- beryllium (space group R-3m, #166), spin-orbit: if heavy: isotropic Eliashberg theory in r2SCAN superconducting temperature by isotropic Eliashberg theory in r2SCAN, with any correction for spin-orbit coupling 0.0 K
- Ir3Pd (space group I4/mmm): r²SCAN volume 14 Å³ per atom
- niobium dioxide (space group C2/m, #12), at 600 K: r²SCAN lattice thermal conductivity (a) 4.8 W/(m K), lattice thermal conductivity (b) 6.4 W/(m K), lattice thermal conductivity (c) 4.4 W/(m K)
- Cs2N3Br (space group P4/mbm, #127): GGA-PBEsol shear modulus (Hill average) 8.74 GPa, Young's modulus (Hill average) 22.23 GPa, elastic constant C11 28.02 GPa, elastic constant C12 12.12 GPa, elastic constant C13 9.46 GPa
- vanadomalayaite (VCaSiO5): r2SCAN+U mean spins with what they induce (V) 1 μB
- Ag2ZnSiSSe3 (space group Cm), -2.4% biaxial strain in the (100) plane, other dimensions held: PET-OMAD-S (machine-learned potential) (remark: without LO-TO splitting) top optical phonon 486 cm⁻¹
- YB12H12 (space group C2/c, #15): r²SCAN volume 10 Å³ per atom
- (100)-oriented HgP2 surface (space group P43212, #96), 7.9 Å film: GGA-PBEsol mean distance to the nearest neighbour 2.270 Å, distance between the film's outermost nuclei 8.084 Å, shortest distance between two atoms 2.141 Å